First-principles data

We ran r2SCAN+rVV10 on NdFeTe3 in C2/m and found that its cell volume V is 574.2 Å³, its number of formula units Z is 4 and its volume per atom is 28.71 Å³.
When C2GeSi3 in Pmn21, no. 31 is calculated with PET-OMat-S (machine-learned potential), the cell volume V is 157.5 Å³ and the number of atoms in the cell is 12.
We ran r2SCANh+SOC on AsAu3S4 in Pmn21, no. 31 and found that its cell volume V (16 atoms) is 414.7 Å³.
When B2F2H8Hf in Fmm2, no. 42 is calculated with r2SCAN+rVV10, the cell volume V is 478.4 Å³ and the number of formula units Z is 4.
When the calcium copper manganese germanide CaCuMnGe2 in I-4m2, no. 119 is calculated with DFT-LDA, the cell volume V is 164.9 Å³ and the number of atoms in the cell is 10.
When the zirconium titanium platinum antimonide Zr2Ti3PtSb3 in P63/mcm, no. 193 is calculated with r2SCAN+rVV10, the cell volume V (18 atoms) is 345.8 Å³.
When CuInO3Sr2Te in P4/nmm, no. 129 is calculated with DFT (PBEsol), the cell volume V (Z = 2) is 281.5 Å³.
We ran r2SCAN meta-GGA on Cs2O7S2 in C2, no. 5 and found that its cell volume V (22 atoms) is 502.3 Å³.
When AsBe2N3 in Cmc21, no. 36 is calculated with HSE06 hybrid DFT, the cell volume V is 204.7 Å³ and the number of formula units Z is 4.
We ran r2SCAN meta-GGA on the La-Th-Al compound La5ThAl2 in Amm2, no. 38 and found that its cell volume V is 488.3 Å³, its number of formula units Z is 2 and its volume per atom is 30.52 Å³.
We ran r2SCAN meta-GGA on the potassium lithium selenide KLiSe in P4/nmm, no. 129 and found that its cell volume V is 146.1 Å³ and its number of formula units Z is 2.
When the thallium copper indium fluoride TlCuInF6 in Imma, no. 74 is calculated with r2SCAN+U, the cell volume V (Z = 4) is 617.8 Å³ and the volume per atom is 17.16 Å³.
When Ag2ZnSnS4 in Pc is calculated with N12, the cell volume V (Z = 2) is 360.5 Å³ and the volume per atom is 22.53 Å³.
When the Pd-Au-In compound Pd5AuIn4 in Immm, no. 71 is calculated with r2SCAN meta-GGA, the cell volume V is 379.4 Å³ and the number of formula units Z is 2.
When Ge22H6HgP6 in R-3, no. 148 is calculated with r2SCAN meta-GGA, the cell volume V (hexagonal axes, Z = 3) is 2528 Å³.
When Cu2GeLa2Sn in P-6m2, no. 187 is calculated with r2SCAN meta-GGA, the cell volume V is 141.9 Å³ and the number of formula units Z is 1.